Computed values

Q: What does DFT-r2SCAN give for scheelite-type barium tungstate (space group I41/a)?
A: The RMS displacement per Cartesian direction of O atoms at 0 K is 6.5 pm, the RMS displacement per Cartesian direction of O atoms at 300 K is 12.0 pm, the RMS displacement per Cartesian direction of Ba atoms at 0 K is 3.7 pm, the RMS displacement per Cartesian direction of Ba atoms at 300 K is 9.4 pm, the RMS displacement per Cartesian direction of W atoms at 0 K is 3.3 pm and the RMS displacement per Cartesian direction of W atoms at 300 K is 8.9 pm.

Task: estimate the DFT-r2SCAN result for YAB (yttrium aluminum borate) (space group R32).
Answer: RMS displacement per Cartesian direction of Y atoms at 0 K 3.7 pm and RMS displacement per Cartesian direction of Y atoms at 300 K 7.1 pm